{"compound": "C22H46N6S2", "space_group": "P-1", "method": "r²SCAN+rVV10", "volume of the unit cell [Å³]": 610.3, "number of atoms in the cell": 76}
{"compound": "Sr3Ca3Si10", "space_group": "C2", "method": "PBEsol", "unit cell volume (32 atoms) [Å³]": 705.2}
{"compound": "intermetallic Mo₃Ag", "space_group": "Pm3̄m, #221", "method": "LDA", "volume of the unit cell (Z = 1) [Å³]": 60.23}
{"compound": "intermetallic La₂NiIn₅Ga₅", "space_group": "I4̄m2, #119", "method": "PET-OMat-S (machine-learned potential)", "volume of the unit cell (26 atoms) [Å³]": 620.3, "volume per atom [Å³]": 23.86}
{"compound": "rubidium potassium bromide (RbK₂Br₃)", "space_group": "P1, #1", "method": "PBEsol", "cell volume V (12 atoms) [Å³]": 442.8, "volume per atom [Å³]": 36.90}
{"compound": "manganese selenide (Mn₂Se₃)", "space_group": "R3̄c, #167", "method": "r2SCAN", "conventional cell volume (hexagonal axes) [Å³]": 615.6, "number of atoms in the cell": 30}
{"compound": "B1 MgTe", "method": "PET-OMAD-S (machine-learned potential)", "volume of the unit cell (8 atoms) [Å³]": 205.8, "volume per atom [Å³]": 25.72}
{"compound": "intermetallic Ni₈Pd₂Al₅Ga", "space_group": "I4/mmm, #139", "method": "PBEsol", "volume of the conventional unit cell [Å³]": 380.7, "number of formula units Z": 2, "volume per atom [Å³]": 11.90}